First-principles data

- LaYRh2In4 [Amm2], 1 + 1 superlattice: r2SCAN nearest-neighbor distance averaged over Y atoms 2.849 Å